formula	space group	case	functional	remark	result
GaSb (gallium(III) antimonide)	-	interstitial H diffusion, 1- charge state	hybrid DFT (HSE06)	-	E_m (3D) 0.95 eV
rock salt potassium iodide	-	V_K migration, 1- charge state	CCSD(T) embedded in RPA+	-	energy barrier of the shortest elementary jump (5.02 Å) 0.62 eV
AlB2-type zirconium boride	-	interstitial B diffusion, path: the easiest	r2SCAN on a learned potential's paths	-	migration energy 0.41 eV
polar orthorhombic hafnium dioxide	-	interstitial Ti diffusion, 2+ charge state, unpaired electrons: 2	hybrid DFT (HSE06)	r2SCAN's barrier changed by +0.40 eV from the smaller supercell to the larger, so it may not be converged in the cell's size; If the spin changes on the way, to 0 unpaired electrons, the barrier in r2SCAN could be as low as 2.57 eV; In earlier runs, with structures that HSE06 relaxed itself, its barrier was 2.74 eV, so r2SCAN's may not suit this or the later methods; this method missed its lab check	activation energy for migration along [0 0 1] 2.94 eV
β-trisilicon tetranitride	-	interstitial S diffusion, 2- charge state	hybrid DFT (HSE06)	-	migration barrier E_m in the [0 0 1] direction 0.09 eV
rock salt sodium fluoride	-	V_F migration, 1+ charge state	CCSD(T) embedded in RPA+	-	energy barrier of the shortest elementary jump (3.25 Å) 0.86 eV
MgO	-	B migration by the interstitial mechanism, rock-salt, charge -1, unpaired electrons: 2	RPA+ on HSE06's orbitals	this method missed its lab check	E_m (3D) 2.98 eV
rutile tin(IV) oxide	-	interstitial As diffusion, 3+ charge state	DFT (r2SCAN)	r2SCAN's barrier changed by -0.36 eV from the smaller supercell to the larger, so it may not be converged in the cell's size	E_m (3D) 1.67 eV
zircon-type ZrSiO4	-	interstitial Sn diffusion, 4+ charge state	hybrid DFT (HSE06)	In r2SCAN a form with the displaced host atom further from the guest, or the host further rearranged, lies up to 0.6 eV below the lowest compact form	migration barrier E_m in the [0 0 1] direction 0.66 eV
Si2N2O	-	Ag migration by the interstitial mechanism, orthorhombic, charge +1	RPA+ on r2SCAN's orbitals	this method missed its lab check	activation energy for migration along [0 0 1] 0.72 eV
BN	P63/mmc	Zn migration by the interstitial mechanism, hexagonal, charge 0	DFT (r2SCAN)	-	migration barrier in the (0 0 1) plane 0.04 eV
ZnTe	F-43m	H migration by the interstitial mechanism, zinc-blende, charge +1	DFT (r2SCAN)	-	E_m (3D) 0.46 eV
GaN (gallium mononitride)	-	interstitial Fe diffusion, 1+ charge state, unpaired electrons: 3	DFT (r2SCAN)	-	migration barrier in the (0 0 1) plane 0.83 eV; activation barrier for 3D migration (upper bound) 1.44 eV
CsF	-	Cs migration by the vacancy mechanism, rock-salt, charge -1	DFT (r2SCAN)	-	energy barrier of the shortest elementary jump (4.25 Å) 0.67 eV
fluorite-type calcium difluoride	-	interstitial vanadium diffusion, 3+ charge state, unpaired electrons: 2	hybrid DFT (HSE06)	r2SCAN's barrier changed by -0.44 eV from the smaller supercell to the larger, so it may not be converged in the cell's size	E_m (3D) 2.25 eV
θ-aluminium oxide	-	interstitial Ta diffusion, 2+ charge state, unpaired electrons: 1	hybrid DFT (HSE06)	-	migration barrier E_m in the [0 0 1] direction 1.85 eV
zinc blende boron monoarsenide	-	interstitial S diffusion, neutral charge state	DFT (r2SCAN)	-	E_m (3D) 1.01 eV
bixbyite yttrium(III) oxide	-	V_Y migration, 3- charge state	RPA+ on HSE06's orbitals	not checked against measurements	energy barrier of the shortest elementary jump (3.52 Å) 3.13 eV
CdTe (cadmium(II) telluride)	-	interstitial Au diffusion, 1+ charge state	DFT (r2SCAN)	this method missed its lab check	E_m (3D) 0.49 eV
ordered Ga0.5Al0.5N	P3m1, no. 156	interstitial Al diffusion, ion charge: 3, path: the easiest	r2SCAN on a learned potential's paths	-	migration energy 1.21 eV
β-gallia	-	interstitial He diffusion, neutral charge state	DFT (r2SCAN)	this method missed its lab check	activation energy for migration along [0 1 0] 0.60 eV
α-quartz germanium oxide	-	interstitial Li diffusion, 1+ charge state	DFT (r2SCAN)	-	migration barrier E_m in the [0 0 1] direction 0.18 eV; activation barrier for 3D migration (upper bound) 1.04 eV
AlN (aluminium nitride)	-	interstitial O diffusion, neutral charge state	RPA+ on HSE06's orbitals	r2SCAN's value in the smaller cell, where this and the later corrections are taken, differs from the larger cell's by 0.25 eV; this method missed its lab check	E_m (3D) 2.00 eV
WC-type tantalum(III) nitride	-	V_Ta-mediated Au_Ta diffusion	DFT (r2SCAN)	-	migration barrier in the (0 0 1) plane 3.10 eV; highest TS energy among impurity hops 2.05 eV; activation barrier for 3D migration (upper bound) 4.25 eV